rhombohedral Mg2Cr3TiS8 (space group R-3m, #166); r²SCAN; rms displacement of Mg along c at 298 K 0.096 Å; √⟨u_⊥c²⟩ of Mg at 298 K 0.098 Å; rms displacement of Cr along c at 298 K 0.088 Å; √⟨u_⊥c²⟩ of Cr at 298 K 0.087 Å; rms displacement of Ti along c at 298 K 0.083 Å; √⟨u_⊥c²⟩ of Ti at 298 K 0.099 Å
MAX-phase V2GaC, uniaxially strained by +3.6% along [11-20], zero transverse strain; HSE; lowest Γ-point phonon frequency excluding acoustic modes (imaginary reported as negative) 95.89 cm-1
Sc2RhGe2 (space group P4/mbm); r²SCAN; interband ε2 at 0.5 eV 26; interband ε2 at 0.75 eV 19; interband ε2 at 1 eV 19; interband ε2 at 1.25 eV 18; interband ε2 at 1.5 eV 14; interband ε2 at 2 eV 16
YZrNi8B2 (space group P6/mmm); r²SCAN (remark: metallic, and in good metals electrons carry most of the heat); K/μ 2.18; longitudinal elastic wave velocity (vl) 6.23 km s⁻¹; sound velocity vT (shear mode) 3.33 km s⁻¹; Debye-averaged speed of sound 3.72 km s⁻¹; θ_Debye 486 K; glass limit of κ_lat 1.4 W/mK
HfRhPtSi (space group I-4m2); r²SCAN (remark: doubtful); ab-plane unscreened plasma frequency 3.791 eV; Drude plasma energy ħω_p along the c axis 4.782 eV; ρλ perpendicular to the c-axis 13.68 10⁻¹⁶ Ω m²
LaCoN3 (space group P-1); HSE; maximum magnitude of the atomic-sphere moment μ(Co) 1.32 μ_B; maximum magnitude of the atomic-sphere moment μ(N) 0.17 μ_B
rhombohedral Rb3WO3F3 (space group R3, #146); HISS; me* 2.29 m0
tetragonal Mn2CoInN (space group P4/mmm, #123), +2% biaxial strain parallel to (001); sX-LDA; net magnetic moment μ 1.9 μB/atom
tetragonal Sc5Co4Ir (space group P4/mmm, #123); r²SCAN; (ρλ)_max (worst transport axis) 63.5 ×10⁻¹⁶ Ω m²
orthorhombic Co5Pt (space group Cmmm, #65); r²SCAN; volume dependence of the magnetic moment, ∂ln m/∂ln V 0.32; bulk modulus 210 GPa
BaSrGaTaO6 (space group F-43m), (100) surface; r²SCAN; surface energy 1.3 J/m2
monoclinic BaNiRuO6 (space group C2, #5); r2SCAN+U; me* 3.80 m0
monoclinic Sc4Mo2Si3C3 (space group C2/c, #15); r²SCAN; ħω_p 2.03 eV; rms band velocity at the Fermi level 2.96 ×10⁵ m/s; ρ0λ product 39.5 ×10⁻¹⁶ Ω m²; minimum plasma frequency 1.64 eV; highest plasma frequency ωp in any direction 2.39 eV; product of resistivity and electron mean free path along the most favourable axis 32.4 ×10⁻¹⁶ Ω m²
K2SrPbO4 (space group P2/m); r²SCAN; mean Bader atomic volume of potassium 19.1 Å^3; mean Bader atomic volume of strontium 16.5 Å^3; mean Bader atomic volume of lead 15.6 Å^3; mean Bader atomic volume of oxygen 16.1 Å^3
monoclinic SrGa2As2 (space group P2/m, #10), substitutional Si impurity at the As site, lattice site 2m, (x, y, z) = (0.45, 0, 0.25), growth environment most conducive to this defect; r2SCAN with HSE06 band edges; defect formation energy E^f for a mid-gap Fermi level 0.34 eV
tetragonal Li2ZnSiS4 (space group I-42m, #121); r²SCAN; lowest Γ-point phonon frequency excluding acoustic modes (imaginary reported as negative) 113.4 cm-1; average ε∞ 4.402; zero-frequency electronic refractive index (directional average) 2.098; birefringence (ne − no) -0.134
triclinic Cs7NbIn3As5 (space group P-1, #2); r2SCAN+rVV10; principal component of the electric field gradient at the niobium site -2.16 ×10²¹ V/m²; EFG asymmetry parameter η at the Nb site 0.15; magnitude of the Nb quadrupole coupling constant 16.7 MHz; highest pure quadrupole resonance frequency of niobium 2.79 MHz
hexagonal PrCdTl (space group P63/mmc, #194); r²SCAN (remark: metallic, and in good metals electrons carry most of the heat); K/μ 1.67; longitudinal elastic wave velocity (vl) 3.35 km s⁻¹; sound velocity vT (shear mode) 1.93 km s⁻¹; Debye-averaged speed of sound 2.15 km s⁻¹; θ_Debye 212 K; glass limit of κ_lat 0.44 W/mK
Ta4Nb3Co6 (space group R-3m); r²SCAN; total spin magnetic moment with spin-orbit coupling 1.12 μB per formula unit
Ca3MgGa (space group Cmcm); r²SCAN; real part of the dielectric constant at a wavelength of 633 nm -7.4; imaginary part of the dielectric function at 633 nm 8.9
tetragonal VIrPtZn (space group P4mm, #99); r²SCAN; average vanadium spin moment with its induced spin polarisation included 1.02 μ_B
monoclinic Mg2Mn3O8 (space group C2/m, #12), T = 300 K; r2SCAN+U; frequency at 50% cumulative lattice thermal conductivity for 100 nm grains 125 cm-1; frequency at 90% cumulative lattice thermal conductivity for 100 nm grains 267 cm-1
tetragonal Mg2Ir5InSi2 (space group P4/mbm, #127); r²SCAN; (ρλ)_max (worst transport axis) 41.2 ×10⁻¹⁶ Ω m²
orthorhombic La2GeB2O8 (space group Pbcn, #60); r²SCAN; energy above the convex hull 2 meV/atom; cohesive energy per atom 6.60 eV per atom; density 5.43 g/cm3
Mo2B (space group I4/m), (332) surface; r²SCAN; work function φ 4.5 eV
orthorhombic Zr3ZnS (space group Cmcm, #63); HSE; computed energy band gap 0.0 eV
Mn(H2PO4)2·4H2O (space group P-1); r2SCAN+U+rVV10; n-type DOS effective mass 0.50 m0; effective conduction band density of states (300 K) 8.9e+18 cm⁻³; CB1–CB2 separation within the CBM spin channel 1.24 eV; density of states effective mass of holes 25 m0; valence-band effective DOS at 300 K 3.1e+21 cm⁻³; VB1–VB2 splitting in the spin channel of the VBM 0.13 eV
tetragonal Mg2RuCu (space group P4/mmm, #123); rMS-RPBEl (remark: doubtful: it includes the strain energy of another functional's geometry); formation enthalpy 0.0 eV per atom
orthorhombic Ta4Ga2N (space group Pbam, #55); r²SCAN; occupation n_5d per Ta atom 3.8; occupied Ta 5d band center relative to the Fermi level -2.55 eV; occupation n_4s per Ga atom 1.1; occupied Ga 4s band center relative to the Fermi level -7.02 eV; occupation n_4p per Ga atom 2.3; occupied Ga 4p band center relative to the Fermi level -3.27 eV
orthorhombic K3Ga2As2 (space group Immm, #71); r²SCAN; density 3.26 g/cm3; energy relative to competing phases -12 meV/atom; cohesive energy per atom 2.55 eV per atom; electronic density of states at the Fermi level N(EF) 0.27 per eV per atom
wurtzite zinc oxide, interstitial O, defect formation energy minimized over growth conditions; r2SCAN with HSE06 band edges (remark: further charges may be stable); defect formation energy E^f for a mid-gap Fermi level 2.96 eV
Ag(110) on CaCrO4(101), fit 4; r2SCAN+rVV10; minimum atom–atom distance between film and substrate 2.33 Å; interface dipole barrier 0.708 eV